First-principles data

[PBE+U] NaTi6Mn2O13 (space group R-3, #148): volume of the unit cell (hexagonal axes, Z = 3) = 780.8 Å³
[DFT-LDA] Zn5S3Se2 (space group R3m, #160): volume of the unit cell (hexagonal axes) = 591.8 Å³, number of formula units Z = 3
[vdW-DF] TiAgCu4 (space group F-43m, #216): volume of the unit cell = 343.1 Å³, number of atoms in the cell = 24, volume per atom = 14.30 Å³
[SevenNet-l3i5 (machine-learned potential)] InBiS2 (space group P-6m2, #187): volume of the unit cell (Z = 1) = 125.5 Å³
[r2SCAN meta-GGA] Y3BiO7 (space group P-1, #2): volume of the unit cell (22 atoms) = 304.5 Å³
[vdW-DF3-opt2] Na2Li4GeSbS2 (space group I-4m2): volume of the unit cell = 379.2 Å³, number of formula units Z = 2
[r2SCAN meta-GGA] LaMg4Ni (space group Pmma, #51): volume of the unit cell (12 atoms) = 273.6 Å³, volume per atom = 22.80 Å³
[SevenNet-0 (machine-learned potential)] Hf2ZrSiO8 (space group Pmm2, #25): volume of the unit cell (12 atoms) = 129.4 Å³
[r2SCAN meta-GGA] K4Pb3O8 (space group R-3m, #166): volume of the unit cell (hexagonal axes, 45 atoms) = 800.5 Å³
[r2SCAN+rVV10] Sr8Bi5S (space group I-4, #82): volume of the unit cell = 991.8 Å³, number of atoms in the cell = 28
[PET-OMat-S+D3(BJ) (machine-learned potential)] BaAg2Te2 (space group I4/mmm, #139): volume of the unit cell (Z = 2) = 283.1 Å³
[r2SCAN meta-GGA] CdTl3 (space group Pm-3m): volume of the unit cell = 112.8 Å³, number of formula units Z = 1, volume per atom = 28.19 Å³
[DFT (PBEsol)] gamma′-NbCo3: volume of the unit cell (4 atoms) = 46.02 Å³, volume per atom = 11.50 Å³
[HSE06 hybrid DFT] ScGaO3 (space group P63cm): volume of the unit cell = 325.8 Å³, number of atoms in the cell = 30
[vdW-DF-cx] K3Mo10O30 (space group C2/m): volume of the unit cell (Z = 2) = 1222 Å³, volume per atom = 14.21 Å³
[HSE06 hybrid DFT] BaTa2F6 (space group P-31m): volume of the unit cell = 134.6 Å³, number of formula units Z = 1